Calculated properties

HSE06 with spin-orbit coupling run on RbAuO2 in Cmcm finished: inversion energy by HSE06 (negative if inverted) = 3.94 eV, band gap by HSE06 with spin-orbit coupling = 3.32 eV, topological band gap by HSE06 = 0.00 eV
r2SCAN+U run on trigonal Ca4Fe14O25 (calcium iron oxide) in P321, #150 finished: formation energy = -2.00 eV per atom
r²SCAN run on Sc2O2S in P-3m1 finished: hole mass (harmonic mean over directions) = 0.739 m_e, shear modulus (Hill average) = 79.91 GPa, Young's modulus (Hill average) = 203.5 GPa, elastic constant C11 = 246.5 GPa, elastic constant C12 = 104.8 GPa
r²SCAN run on cubic Pt-Cu compound Pt7Cu in Fm-3m, #225 finished: density of states within about 0.2 eV of the Fermi level = 1.172 states/eV per atom
r2SCAN+rVV10 run on tetragonal ordered Cd0.5Zn0.5CN2 in P-4m2, #115 finished: volume = 14.4 Å³ per atom
PBE0@PBE run on hexagonal LiBC in P63/mmc, #194 finished: calculated band gap = 2.20 eV
r²SCAN run on orthorhombic Ca2UH8 (calcium uranium hydride) in Immm, #71 finished: field gradient Vzz (Ca) = 0.94 ×10²¹ V/m², field gradient's asymmetry (Ca) = 0.01, quadrupole coupling size (Ca) = 0.929 MHz, highest NQR line (Ca) = 0.199 MHz
HSE run on monoclinic Mg5CdS6 (magnesium cadmium sulfide) in C2/m, #12, Va_S, Wyckoff 8j, x = 0.24, y = 0.17, z = 0.25 (remark: further charges may be stable) finished: transition level above valence band (+2/0) = 1.79 eV, transition level below conduction band (+2/0) = 1.28 eV